First-principles data

According to PBEsol, SiO2 [C2] has a cell volume V (24 atoms) of 417.1 Å³ and a volume per atom of 17.38 Å³. According to PBE, scheelite-type BiF<sub>4</sub>Li has a unit cell volume (24 atoms) of 325.2 Å³. According to r2SCAN+D3(BJ), trigonal BiCl<sub>6</sub>In [No. 149] has a unit cell volume of 234.9 Å³, a number of formula units Z of 1 and a volume per atom of 29.36 Å³. According to r²SCAN, In8N5P3 [P3m1] has a unit cell volume of 303.8 Å³ and a number of formula units Z of 1. According to LDA, monoclinic AlAs<sub>6</sub>B<sub>3</sub>In<sub>2</sub> [No. 8] has a conventional cell volume of 450.7 Å³ and a number of formula units Z of 2. According to r2SCAN+rVV10, monoclinic I<sub>6</sub>RbTc [No. 12] has a conventional cell volume of 666.4 Å³, a number of atoms in the cell of 16 and a volume per atom of 41.65 Å³. According to r²SCAN, tetragonal LuMn<sub>2</sub>P<sub>2</sub> [No. 139] has a unit cell volume (10 atoms) of 141.4 Å³ and a volume per atom of 14.14 Å³. According to r2SCAN+rVV10, FeZnGe [P4/nmm] has a volume of the unit cell (Z = 2) of 85.68 Å³. According to r2SCAN+U, monoclinic MnO<sub>6</sub>Pa<sub>2</sub> [No. 15] has a unit cell volume (Z = 4) of 455.0 Å³. At the PBEsol+U level, rhombohedral GeMgO<sub>6</sub>Sn<sub>2</sub> [No. 146] shows a volume of the unit cell (hexagonal axes) of 367.5 Å³ and a number of atoms in the cell of 30. At the PBE level, rhombohedral Co<sub>3</sub>NiSi<sub>4</sub> [No. 146] shows a unit-cell volume (hexagonal axes, Z = 3) of 263.7 Å³ and a volume per atom of 10.99 Å³. According to r²SCAN, Mg3PbSe2Te2 [Fmm2] has a unit cell volume (32 atoms) of 1039 Å³. According to PBEsol, orthorhombic GePd<sub>4</sub>Si [No. 31] has a unit cell volume of 173.1 Å³ and a number of formula units Z of 2. At the r2SCAN+rVV10 level, NH4NO3 [P-421m] shows a cell volume (18 atoms) of 146.2 Å³. At the r2SCAN+D3(BJ)-ATM level, vacancy-ordered double perovskite Br<sub>6</sub>Rb<sub>2</sub>Sn shows a unit cell volume of 1208 Å³ and a number of formula units Z of 4. At the MACE-MPA-0 (machine-learned potential) level, Sc2Mn2Ga2C [C2/m] shows a volume of the conventional unit cell of 205.9 Å³, a number of atoms in the cell of 14 and a volume per atom of 14.71 Å³.